Calculated properties

r2SCAN meta-GGA predicts that the (10-11) hexagonal Au1 Ga1 Zr1 surface in P-6m2 (top layer half a plane of Au, then Ga and, on the other side, top layer half a plane of Au, then Zr) has a mean surface energy of 1.78 J/m² and a mean tensile surface stress averaged over directions of 0.9 N/m.